We ran r2SCAN0 on AuIn2 [Fm-3m] and found that its elastic constant C33 is 101 GPa, its elastic constant C44 is 31.0 GPa and its elastic constant C66 is 31.0 GPa.
We ran r2SCAN + spin-orbit coupling on Hf₂FeRu [P4/mmm] and found that its magnetic anisotropy constant is -1.09 MJ/m³ and its magnetic anisotropy energy is -0.44 meV per magnetic atom.
We ran r2SCAN meta-GGA on Ca₂Pd₃CuAs₄ [P4̄m2] and found that its states at the Fermi level per eV per atom of its element (Ca 3d) is 0.16, its states at the Fermi level per eV per atom of its element (Pd 4d) is 0.26, its states at the Fermi level per eV per atom of its element (Cu 3d) is 0.14, its states at the Fermi level per eV per atom of its element (As 4s) is 0.038 and its states at the Fermi level per eV per atom of its element (As 4p) is 0.36.
We ran r2SCAN with HSE06's shift on melt-quenched amorphous 68.4ZnO–18.7WO₃–9.3MgO–3.6Ga₂O₃ (mol%) (remark: a learned potential made the glass) and found that its refractive index at 633 nm is 1.960.
We ran r2SCAN+rVV10 on NiTiTe₄ [P2₁/m] (remark: the magnetic order is undecided) and found that its largest atomic moment is 0.26 μB, its magnetisation is 0.03 T, its size of the spin polarisation at Fermi level is 55 % and its lead of parallel spins over the best other order is 1 meV per magnetic atom.
When the (0 1 0) surface plane of La₂CuSn₆ [Amm2] (4.5 Å film) is calculated with HISS, the work function is 4.40 eV.
When C₄H₁₄Cl₄CuN₂ [P2₁/c] is calculated with r2SCAN+rVV10, the energy above hull is 46 meV/atom, the cohesive energy is 3.77 eV/atom and the density is 1.97 g/cm³.
When the K(La) defect in KLaTe₂ [R3̄m] is calculated with r2SCAN+rVV10 with HSE06 band edges (remark: further charges may be stable), the transition level above valence band (-1/-2) is 0.69 eV and the transition level below conduction band (-1/-2) is 1.52 eV.